DFT results

* CuSc2TaN4 (Pbcn): r²SCAN volume of the unit cell (64 atoms) 766.7 Å³, volume per atom 11.98 Å³
* Cu3 Ge1 H1 (Pm-3m): r²SCAN+rVV10 volume of the unit cell 52.60 Å³, number of formula units Z 1, volume per atom 10.52 Å³
* Al1 Ca1 F6 Li1 (P312): PW91 volume of the unit cell 108.1 Å³, number of atoms in the cell 9, volume per atom 12.01 Å³
* PtSnS4 (R-3m): r²SCAN+rVV10 volume of the unit cell (hexagonal axes, 18 atoms) 381.4 Å³, volume per atom 21.19 Å³